[r²SCAN+rVV10] C7H6N2S (space group P21/m): S quadrupolar coupling magnitude = 36.5 MHz, highest ν_NQR(S) = 18.6 MHz
[r2SCAN meta-GGA] Ag6InGa (space group P4/mmm): Ga quadrupolar coupling magnitude = 3.14 MHz, highest ν_NQR(Ga) = 1.57 MHz
[r2SCAN meta-GGA] TiV2B4 (space group Immm): V quadrupolar coupling magnitude = 2.48 MHz, highest ν_NQR(V) = 0.481 MHz
[r2SCAN meta-GGA] PdRbIO6 (space group #149): I quadrupolar coupling magnitude = 94.1 MHz, highest ν_NQR(I) = 28.2 MHz, principal component of the electric field gradient at the oxygen site = -14.6 ×10²¹ V/m², η of the EFG at O = 0.69, O quadrupolar coupling magnitude = 9.07 MHz, highest ν_NQR(O) = 2.53 MHz
[r2SCAN meta-GGA] NiTaGe (space group #129): Ni quadrupolar coupling magnitude = 2.20 MHz, highest ν_NQR(Ni) = 1.10 MHz, principal component of the electric field gradient at the germanium site = -0.01 ×10²¹ V/m²
[r2SCAN meta-GGA] Ni9Ta2Ge (space group #123): Ge quadrupolar coupling magnitude = 1.77 MHz, highest ν_NQR(Ge) = 0.295 MHz
[r2SCAN meta-GGA] Sc2BaF8 (space group #5): Sc quadrupolar coupling magnitude = 9.57 MHz, highest ν_NQR(Sc) = 1.90 MHz
[r2SCAN meta-GGA] NiLaBN (space group #129): Ni quadrupolar coupling magnitude = 14.4 MHz, highest ν_NQR(Ni) = 7.19 MHz, principal component of the electric field gradient at the boron site = -1.49 ×10²¹ V/m², η of the EFG at B = 0.00, B quadrupolar coupling magnitude = 1.46 MHz, highest ν_NQR(B) = 0.730 MHz
[r²SCAN+rVV10] CdKAsBr6 (space group #149): Br quadrupolar coupling magnitude = 186 MHz, highest ν_NQR(Br) = 105 MHz
[r2SCAN meta-GGA] Sc4ZrNi2Bi (space group I4/mcm): Zr quadrupolar coupling magnitude = 44.5 MHz, highest ν_NQR(Zr) = 13.3 MHz, principal component of the electric field gradient at the nickel site = 4.21 ×10²¹ V/m², η of the EFG at Ni = 0.03, Ni quadrupolar coupling magnitude = 16.5 MHz, highest ν_NQR(Ni) = 8.24 MHz
[r²SCAN+rVV10] Al2RbCsI8 (space group #148): Rb quadrupolar coupling magnitude = 0.359 MHz, highest ν_NQR(Rb) = 0.180 MHz, principal component of the electric field gradient at the aluminum site = -0.35 ×10²¹ V/m², η of the EFG at Al = 0.00, Al quadrupolar coupling magnitude = 1.22 MHz, highest ν_NQR(Al) = 0.367 MHz
[r2SCAN meta-GGA] Ga2Ir2Mg (space group #127): Ga quadrupolar coupling magnitude = 23.4 MHz, highest ν_NQR(Ga) = 12.1 MHz
[r2SCAN meta-GGA] Sn2AuPdBa (space group #129): Pd quadrupolar coupling magnitude = 87.9 MHz, highest ν_NQR(Pd) = 26.4 MHz
[r2SCAN meta-GGA] Ga3Sc10Sb3 (space group #189): Sb quadrupolar coupling magnitude = 145 MHz, highest ν_NQR(Sb) = 43.2 MHz
[r2SCAN meta-GGA] ZrHf2Si (space group #63): Zr quadrupolar coupling magnitude = 33.3 MHz, highest ν_NQR(Zr) = 9.78 MHz, principal component of the electric field gradient at the silicon site = 1.14 ×10²¹ V/m², η of the EFG at Si = 0.03
[r²SCAN+U] WCrInO6 (space group #163): Cr quadrupolar coupling magnitude = 1.08 MHz, highest ν_NQR(Cr) = 0.539 MHz, principal component of the electric field gradient at the tungsten site = 9.12 ×10²¹ V/m², η of the EFG at W = 0.00, principal component of the electric field gradient at the oxygen site = -4.68 ×10²¹ V/m², η of the EFG at O = 0.92
[r2SCAN meta-GGA] LaIr3Ga2 (space group P6/mmm): Ga quadrupolar coupling magnitude = 34.1 MHz, highest ν_NQR(Ga) = 17.0 MHz
[r2SCAN meta-GGA] ordered Mg0.5Zn0.5Ag3 (space group #123): Zn quadrupolar coupling magnitude = 0.371 MHz, highest ν_NQR(Zn) = 0.111 MHz
[r2SCAN meta-GGA] Ba4GaO (space group P21/m): O quadrupolar coupling magnitude = 1.05 MHz, highest ν_NQR(O) = 0.282 MHz
[r2SCAN meta-GGA] AlIn3Mg4Ba2 (space group #115): Al quadrupolar coupling magnitude = 7.84 MHz, highest ν_NQR(Al) = 2.35 MHz
[r²SCAN+rVV10] CrMn2Te6 (space group #162): Cr quadrupolar coupling magnitude = 2.34 MHz, highest ν_NQR(Cr) = 1.17 MHz, principal component of the electric field gradient at the tellurium site = -13.9 ×10²¹ V/m², η of the EFG at Te = 0.54
[r²SCAN+rVV10] C8H8ClIO (space group P21/c): I quadrupolar coupling magnitude = 1704 MHz, highest ν_NQR(I) = 511 MHz, principal component of the electric field gradient at the chlorine site = 34.3 ×10²¹ V/m², η of the EFG at Cl = 0.12, Cl quadrupolar coupling magnitude = 67.7 MHz, highest ν_NQR(Cl) = 33.9 MHz
[r2SCAN meta-GGA] GaAu2Ca2 (space group #71): Ga quadrupolar coupling magnitude = 7.62 MHz, highest ν_NQR(Ga) = 4.23 MHz
[r2SCAN meta-GGA] Au2Nb3Ti3 (space group #155): Nb quadrupolar coupling magnitude = 93.2 MHz, highest ν_NQR(Nb) = 15.5 MHz
[r²SCAN+rVV10] BiBaAs2 (space group #12): Bi quadrupolar coupling magnitude = 412 MHz, highest ν_NQR(Bi) = 66.8 MHz, principal component of the electric field gradient at the arsenic site = -27.8 ×10²¹ V/m², η of the EFG at As = 0.43, As quadrupolar coupling magnitude = 209 MHz, highest ν_NQR(As) = 108 MHz
[r2SCAN meta-GGA] BiScO3 (space group Pcca): Sc quadrupolar coupling magnitude = 14.7 MHz, highest ν_NQR(Sc) = 3.14 MHz
[r2SCAN meta-GGA] NaPtIO6 (space group P-31c): I quadrupolar coupling magnitude = 141 MHz, highest ν_NQR(I) = 42.4 MHz, principal component of the electric field gradient at the oxygen site = -15.3 ×10²¹ V/m², η of the EFG at O = 0.70, O quadrupolar coupling magnitude = 9.47 MHz, highest ν_NQR(O) = 2.63 MHz
[r2SCAN meta-GGA] Sr3Sc2Si3O12 (space group Ia-3d): Sc quadrupolar coupling magnitude = 19.0 MHz, highest ν_NQR(Sc) = 4.07 MHz, principal component of the electric field gradient at the silicon site = -1.38 ×10²¹ V/m², η of the EFG at Si = 0.00, principal component of the electric field gradient at the oxygen site = 6.29 ×10²¹ V/m², η of the EFG at O = 0.28
[r2SCAN meta-GGA] Li2ZnC2O6 (space group #148): O quadrupolar coupling magnitude = 7.68 MHz, highest ν_NQR(O) = 2.04 MHz
[r2SCAN meta-GGA] BaCaAgZn (space group Amm2): Zn quadrupolar coupling magnitude = 10.3 MHz, highest ν_NQR(Zn) = 3.09 MHz
[r²SCAN+rVV10] RbNaTaCl6 (space group P-31c): Na quadrupolar coupling magnitude = 0.740 MHz, highest ν_NQR(Na) = 0.373 MHz, principal component of the electric field gradient at the tantalum site = 27.0 ×10²¹ V/m², η of the EFG at Ta = 0.06, Ta quadrupolar coupling magnitude = 2072 MHz, highest ν_NQR(Ta) = 444 MHz
[r²SCAN+U] CoSr2BaO5 (space group #140): Sr quadrupolar coupling magnitude = 56.2 MHz, highest ν_NQR(Sr) = 9.32 MHz, principal component of the electric field gradient at the cobalt site = -2.55 ×10²¹ V/m², η of the EFG at Co = 0.00, Co quadrupolar coupling magnitude = 25.9 MHz, highest ν_NQR(Co) = 5.56 MHz